Computed values

- B2 GaRu (Pm-3m): PBE unit-cell volume 27.79 Å³, number of atoms in the cell 2
- SnC2Si13 (P-42m): GFN1-xTB (tight binding) unit-cell volume 308.8 Å³, number of atoms in the cell 16
- hieratite (F6K2Si): PBE unit-cell volume (Z = 4) 568.3 Å³, volume per atom 15.79 Å³
- cubic CGeMn3 (Pm-3m): SevenNet-l3i5 (machine-learned potential) unit-cell volume 54.61 Å³, number of formula units Z 1, volume per atom 10.92 Å³
- orthorhombic As3PSi2Zn2 (Fmm2): r2SCAN+D4 unit-cell volume 656.6 Å³, number of formula units Z 4
- tetragonal CrN5Nb2Ta2 (I4mm): r²SCAN (remark: not the ground state) unit-cell volume 208.3 Å³, number of atoms in the cell 20, volume per atom 10.42 Å³
- monoclinic KO6TaW (Cm): r²SCAN unit-cell volume (Z = 2) 242.5 Å³
- monoclinic BiNiSbSn (Pm): PBEsol unit-cell volume 229.7 Å³, number of atoms in the cell 8, volume per atom 28.72 Å³
- orthorhombic Al2Nb3Ta3 (Pmm2): PBE unit-cell volume (8 atoms) 140.9 Å³
- trigonal Al3NiRh2 (P-3m1): PBEsol unit-cell volume (Z = 1) 76.70 Å³
- ZrW2 (Fd-3m): r²SCAN unit-cell volume 443.3 Å³, number of atoms in the cell 24, volume per atom 18.47 Å³
- monoclinic CuKS3Sc (P2_1/m): r²SCAN unit-cell volume 272.3 Å³, number of formula units Z 2, volume per atom 22.69 Å³
- hexagonal Co2Cu3Ti3 (P-62m): PBEsol unit-cell volume (Z = 1) 103.9 Å³
- monoclinic F8Pd2Tl (C2/c): r²SCAN unit-cell volume (Z = 4) 683.3 Å³, volume per atom 15.53 Å³
- tetragonal Sb2Sr4Te (I-42d): r2SCAN+rVV10 unit-cell volume (28 atoms) 983.4 Å³
- rhombohedral CMoW (R3m): PBEsol unit-cell volume (hexagonal axes) 109.9 Å³, number of atoms in the cell 9, volume per atom 12.21 Å³
- rhombohedral AlAs5BGa3 (R3m): PET-OMat-S (machine-learned potential) unit-cell volume (hexagonal axes, 30 atoms) 653.0 Å³
- rhombohedral AlBiSb2Te6 (R3m): rev-vdW-DF2 unit-cell volume (hexagonal axes, Z = 3) 951.5 Å³, volume per atom 31.72 Å³
- tetragonal GeNiO6Te (P4_2nm): r2SCAN+U unit-cell volume (18 atoms) 184.7 Å³, volume per atom 10.26 Å³
- CoNi7 (Fm-3m): HSE12 (remark: doubtful) unit-cell volume 364.5 Å³, number of formula units Z 4
- orthorhombic CdHgS4Zn2 (Aem2): r²SCAN unit-cell volume (32 atoms) 717.4 Å³
- tetragonal Co3Ga4Mn (P4/mmm): r²SCAN (remark: doubtful: the cells may be in different spin or electronic states, so their differences needn't come from the stated change) unit-cell volume (8 atoms) 97.69 Å³, volume per atom 12.21 Å³
- tetragonal Ga4PtSn2Sr2 (I4/mmm): r²SCAN unit-cell volume 414.0 Å³, number of formula units Z 2
- rhombohedral Br6In2RbY (R3): HSE06 unit-cell volume (hexagonal axes, 30 atoms) 1230 Å³
- cubic Rh2ZnZr (Fm-3m): HSE06 unit-cell volume 244.3 Å³, number of formula units Z 4, volume per atom 15.27 Å³
- monoclinic PdPt2Se2Te4 (Cm): rVV10 unit-cell volume 445.8 Å³, number of atoms in the cell 18
- tetragonal CdHg2MgS4 (P-4m2): PBEsol unit-cell volume (8 atoms) 196.3 Å³
- rhombohedral GaIn4P5 (R3m): PBEsol unit-cell volume (hexagonal axes) 729.9 Å³, number of formula units Z 3, volume per atom 24.33 Å³
- rhombohedral Ca2Ir3Sn (R-3m): PBEsol unit-cell volume (hexagonal axes) 337.7 Å³, number of atoms in the cell 18
- orthorhombic Mo2P4TaV (Pmm2): PBEsol unit-cell volume (8 atoms) 113.5 Å³, volume per atom 14.19 Å³
- tetragonal CaO12Sn2SrTi4 (I4/mmm): SevenNet-0 (machine-learned potential) unit-cell volume 489.2 Å³, number of atoms in the cell 40, volume per atom 12.23 Å³
- Al2GeSiO7 (Cm): PET-OMat-S (machine-learned potential) unit-cell volume 237.4 Å³, number of atoms in the cell 22